Computed values

1. Ba2GaSnP [P2_1/m, no. 11]: r2SCAN+rVV10 G 18.7 GPa, E 47.1 GPa, Poisson coefficient 0.26, ρ<sub>calc</sub> 4.77 g/cm^3, bulk modulus B 32.1 GPa, universal anisotropy 0.55
2. Cu<sub>2</sub>MnO<sub>6</sub>SnZn<sub>2</sub> [Pm]: r2SCAN+U G 33 GPa, E 91 GPa